MnNiPtAl (space group I-4m2, tetragonal) by DFT-r2SCAN → interband imaginary permittivity ε″ at 0.5 eV 29, interband imaginary permittivity ε″ at 0.75 eV 20, interband imaginary permittivity ε″ at 1 eV 15, interband imaginary permittivity ε″ at 1.25 eV 11, interband imaginary permittivity ε″ at 1.5 eV 12, interband imaginary permittivity ε″ at 2 eV 13
Zn2In2Sn (space group P2/m) by DFT-r2SCAN → interband imaginary permittivity ε″ at 3 eV 6.2, interband imaginary permittivity ε″ at 5 eV 1.5